DFT results

γ-TiAl in P4/mmm
functional: DFT-PBEsol
cell volume (2 atoms): 31.55 Å³
volume per atom: 15.78 Å³

copper indium gallium telluride Cu2InGaTe4 in I-4
functional: MACE-MPA-0 (machine-learned potential)
cell volume: 477.1 Å³
number of formula units Z: 2

gallium(III) arsenide
functional: WC
unit cell volume (8 atoms): 184.1 Å³
volume per atom: 23.01 Å³

A15 Cr3Ga in Pm-3n
functional: rVV10
unit-cell volume (Z = 2): 98.08 Å³

Hf2N2O in P21/m
functional: SevenNet-l3i5 (machine-learned potential)
unit-cell volume (10 atoms): 125.1 Å³

NaLi2Au2 in P4/mbm
functional: DFT-r2SCAN
volume of the unit cell: 171.7 Å³
number of atoms in the cell: 10

RhTe6Br3 in R-3c
functional: HSE06+D3
cell volume V (hexagonal axes): 1727 Å³
number of formula units Z: 6

silver nickel oxide AgNiO3 in R-3
functional: DFT-r2SCAN
cell volume V (hexagonal axes): 321.0 Å³
number of formula units Z: 6
volume per atom: 10.70 Å³

AuGaSeS in C2
functional: DFT-PBEsol
unit cell volume (16 atoms): 390.4 Å³

InAlSb2 in I-42d
functional: DFT-HSE06
volume of the conventional unit cell (16 atoms): 511.8 Å³

Sc2AlN3 in P21/m
functional: DFT-PBEsol
unit cell volume: 122.8 Å³
number of formula units Z: 2
volume per atom: 10.23 Å³

cesium bismuth hydride Cs2BiH in Pnma
functional: DFT-r2SCAN
cell volume V: 713.1 Å³
number of formula units Z: 4

barium zinc nitride BaZn2N2 in P-3m1
functional: BEEF-vdW
cell volume V: 77.05 Å³
number of formula units Z: 1

tantalum disilicide in P4/nmm
functional: DFT-PBEsol
volume of the conventional unit cell (6 atoms): 91.13 Å³

tantalum niobium nitride TaNb2N3 in I4/mmm
functional: PET-OMAD-S (machine-learned potential)
volume of the unit cell: 126.5 Å³
number of atoms in the cell: 12

cobalt gallium boride Co3Ga2B2 in Cmmm
functional: MACE-MPA-0 (machine-learned potential)
cell volume V: 138.7 Å³
number of formula units Z: 2

sodium tantalum nitride NaTa3N4 in P-3m1
functional: DFT-r2SCAN
conventional cell volume: 89.44 Å³
number of formula units Z: 1

In5P2As2Sb in I-4m2
functional: GFN1-xTB (tight binding)
cell volume: 571.2 Å³
number of formula units Z: 2

cobalt platinum silicide CoPtSi2 in Pmc21
functional: DFT-r2SCAN
unit cell volume (8 atoms): 105.5 Å³

Rb4BrCl3 in Pm-3m
functional: DFT-PBEsol
cell volume: 291.3 Å³
number of atoms in the cell: 8

Ti-Pt-Pd compound TiPtPd in P4/nmm
functional: DFT-r2SCAN
cell volume V (6 atoms): 92.61 Å³

HRhS2 in Pmn21
functional: rVV10
unit cell volume: 130.3 Å³
number of atoms in the cell: 8

NiWF6 in R-3
functional: DFT-HSE06
volume of the conventional unit cell (hexagonal axes): 327.7 Å³
number of formula units Z: 3
volume per atom: 13.65 Å³

AlBNP in Pmc21
functional: DFT-r2SCAN
unit cell volume: 92.44 Å³
number of atoms in the cell: 8